Calculated properties

At the r2SCAN+U level, Cu2MgO4 (space group I41/amd) (no spin) shows a theoretical minimum vertical gap between the valence and conduction bands of 1.28 eV.